- calcium cobalt tin germanide (CaCo4Sn2Ge4) (space group I-42m): r²SCAN total magnetic moment per formula unit 0.00 μB
- Cs5GeO3N2H3 (space group P1): r²SCAN total magnetic moment per formula unit 0.00 μB
- AlCo3WTi2Ge2 (space group Pm): PBEsol magnetic moment 0.48 μB/formula unit
- Nb4Zr2YGe2Si2 (space group Immm): r²SCAN total magnetic moment 0.00 μB per formula unit
- BiZn2O6P (space group Pnma): r²SCAN+rVV10 net magnetic moment per f.u. 0.00 Bohr magnetons
- stannite Cu2MnSnS4 (space group I-42m): PBE (remark: other calculations of this phase find no net moment) magnetic moment 4.91 μB per formula unit
- BeCN2 (space group P42/mmc): PBE net magnetic moment 0.00 μB per formula unit
- Ac4GeSe3 (space group I4/mmm): r²SCAN net magnetic moment per f.u. 0.00 Bohr magnetons
- mercury bismuth antimonide (HgBiSb) (space group R3m): r²SCAN+rVV10 total magnetic moment 0.00 μB/formula unit
- Ni2RhPd2 intermetallic (space group R-3m): r²SCAN (remark: the magnetic order is undecided) magnetic moment per formula unit 3.1 μB
- Hf6VRh5 intermetallic (space group Pmmn): r²SCAN total spin moment per formula unit 2.61 μB
- NaPd2 intermetallic (space group Fd-3m): r²SCAN total magnetic moment per formula unit 0.00 μB
- rubidium gold oxide (Rb12Au6O) (space group R-3): r²SCAN+rVV10 magnetic moment 0.00 μB per formula unit
- strontium vanadium manganese phosphide (SrVMnP2) (space group I-4m2): r²SCAN (remark: doubtful) net moment per formula unit 2.00 μB
- Y4HgS2 (space group Cmcm): r²SCAN magnetic moment 0.00 μB per formula unit
- FeTlKRbO4 (space group I-4): HSE06 (remark: not the ground state) magnetic moment 5.00 μB/formula unit
- lithium thallium yttrium fluoride (LiTl2YF6) (space group Fm-3m): r²SCAN+rVV10 total magnetic moment 0.00 μB per formula unit
- CuAs2O6 (space group P-1): LMBJ (remark: another spin order may be lower) magnetic moment 1.00 μB/formula unit
- Co5Li2Si4O14 (space group P-1): PBE+U (remark: another spin order may be lower) magnetic moment 3.0 μB/formula unit
- MgNiGa5 intermetallic (space group P4/mmm): r²SCAN total spin moment 0.00 μB/formula unit
- cesium ruthenium iodide (Cs2RuI6) (space group Fm-3m): SCAN+rVV10 (remark: another spin order may be lower) magnetic moment 2.00 μB/formula unit
- La2FeScO6 (space group P4/mmm): LDA (remark: another spin order may be lower) total spin moment 2.24 μB per formula unit
- BaY2F8 (space group C2/m): r²SCAN magnetic moment per formula unit 0.00 μB
- Ag2CoO2 (space group P-3m1): r²SCAN total spin moment 0.17 μB per formula unit
- RuCoNi2 intermetallic (space group P-6m2): PBEsol (remark: another spin order may be lower) magnetic moment per formula unit 2.63 μB
- Ca2MnAu4Ga3 intermetallic (space group P-4m2): r²SCAN total magnetic moment per formula unit 0.00 μB
- lithium indium tin oxide (LiInSnO4) (space group Imma): HSE06 net magnetic moment 0.00 μB per formula unit
- GaAcTeO6 (space group P312): r²SCAN total magnetic moment per formula unit 0.00 μB
- MgAgHg intermetallic (space group I4mm): r²SCAN total magnetic moment per formula unit 0.00 μB
- Mg3Cu2Sn3 (space group Cmmm): r²SCAN total magnetic moment 0.00 μB per formula unit
- Y3Ir4Zn7 intermetallic (space group Immm): r²SCAN total magnetic moment per formula unit 0.00 μB
- Fe2PdPt6 intermetallic (space group C2/m): PBEsol total spin moment 7.88 μB/formula unit